Computed values

| Crystal | Symmetry | Theory | Remark | Result |
|---|---|---|---|---|
| CoOF | Pmn2_1 | r²SCAN+U | - | total magnetic moment 0.00 μB per formula unit |
| SrTeO3 | P2_1/m | r²SCAN | - | magnetic moment 0.00 μB per formula unit |
| PbKF3 | Pnma | HSE06 | - | net moment 0.00 μB/formula unit |
| NpLi2O4 | Imma | r²SCAN | - | net magnetic moment 0.00 μB/formula unit |
| Ga3RuZr2 | P6_3/mmc | r²SCAN | - | net magnetic moment 0.75 μB per formula unit |
| Fe4YGe2 | P4_2/mnm | r²SCAN | - | total magnetic moment 9.90 μB per formula unit |
| HfZrRuCo | F-43m | GGA-PBEsol | another spin order may be lower | total spin moment 0.87 μB per formula unit |
| MnPS3 | C2/m | TASK | - | magnetic moment 0.00 μB/formula unit |